With r²SCAN, we obtain for the niobium cobalt boride Nb2CoB2 (P4/mbm, tetragonal) a unit cell volume of 113.3 Å³ and a number of formula units Z of 2.